G₀W₀@r²SCAN gives Sr14Sn3As12 in R3 a calculated E_g^dir (G0W0, no excitonic effects) of 1.74 eV. G₀W₀@r²SCAN gives Mg4Ta6O19 in I23 a calculated E_g^dir (G0W0, no excitonic effects) of 4.93 eV.